Task: estimate the PBEsol, for the best-conducting or the mean polarisation result for BaPb$_{2}$AuO$_{6}$ [Cmmm] (wavelength: 633, thickness: 200).
Answer: lowest plasmon resonance energy (max-conductivity or avg. polarization) 1.15 eV and photon energy at which the interband ε$_{2}$ reaches 1 for the best-conducting or the mean polarization 0.33 eV

Task: estimate the r2SCAN+rVV10 result for RbBa$_{4}$Sb$_{3}$O [I4/mcm].
Answer: ρ 5.11 g/cm3, E$_{hull}$ (compound itself excluded from the hull) -29 meV/atom and cohesive energy of the solid 3.90 eV atom⁻¹